Compound; Space group; Functional; Volume [Å^3/atom]
Ga2GeO5; P-1; r2SCAN; 11